Tl2TeCl6 (Fm-3m, no. 225)
functional: r2SCAN+rVV10
volume of the conventional unit cell: 1001 Å³
number of atoms in the cell: 36
volume per atom: 27.80 Å³

MgPdZnGe (F-43m, no. 216)
functional: r2SCAN meta-GGA
volume of the conventional unit cell: 252.6 Å³
number of formula units Z: 4
volume per atom: 15.79 Å³

Ta8Co2AlGa (P422, no. 89)
functional: HISS
volume of the conventional unit cell: 193.7 Å³
number of formula units Z: 1

4H-Ge (P63/mmc, no. 194)
functional: GFN1-xTB (tight binding)
volume of the conventional unit cell: 195.0 Å³
number of atoms in the cell: 8

Cs3Ag3Bi2 (Cmcm, no. 63)
functional: r2SCAN meta-GGA
volume of the conventional unit cell: 1284 Å³
number of formula units Z: 4

Li2MgPd3 (P-3m1, no. 164)
functional: r2SCAN meta-GGA
volume of the conventional unit cell: 88.08 Å³
number of atoms in the cell: 6

zinc-blende ZnS (F-43m, no. 216)
functional: Stillinger-Weber (force field)
volume of the conventional unit cell: 158.0 Å³
number of atoms in the cell: 8

Y2ScIrS6 (P21/c)
functional: r2SCAN meta-GGA
volume of the conventional unit cell: 397.8 Å³
number of atoms in the cell: 20

TiNi5 (Cmmm, no. 65)
functional: r2SCAN+rVV10
volume of the conventional unit cell (12 atoms): 131.6 Å³

Ca3MnAl3Si2 (P-62m, no. 189)
functional: r2SCAN meta-GGA
volume of the conventional unit cell: 184.5 Å³
number of atoms in the cell: 9
volume per atom: 20.50 Å³

alpha-LiAlO2 (R-3m)
functional: PBE+D3(BJ)
volume of the conventional unit cell (hexagonal axes, 12 atoms): 96.05 Å³

Rb3AgPdO4 (Cmcm, no. 63)
functional: r2SCAN meta-GGA
volume of the conventional unit cell (36 atoms): 707.0 Å³

PtCdSn (F-43m, no. 216)
functional: r2SCAN meta-GGA
volume of the conventional unit cell (12 atoms): 260.3 Å³

ZrWMoO7 (P-1, no. 2)
functional: r2SCAN+rVV10
volume of the conventional unit cell: 941.6 Å³
number of atoms in the cell: 80
volume per atom: 11.77 Å³

Hg2SSe (P3m1)
functional: DFT (PBEsol)
volume of the conventional unit cell: 108.6 Å³
number of atoms in the cell: 4
volume per atom: 27.16 Å³

C16H13BrFN3O2S (P-1)
functional: r2SCAN+rVV10
volume of the conventional unit cell (74 atoms): 800.7 Å³
volume per atom: 10.82 Å³